- orthorhombic Ba2InCmTe5 (space group Cmc21): r²SCAN+rVV10 total magnetization 0.00 μB per formula unit